Calculated properties

| Crystal | Space group | Theory | Result |
|---|---|---|---|
| Ni14CuSi | Amm2 | r2SCAN | μ0M 0.59 T; spin polarisation at the Fermi level -69 % |
| Li2NpPuF8 | I-4 | r2SCAN | μ0M 0.073 T |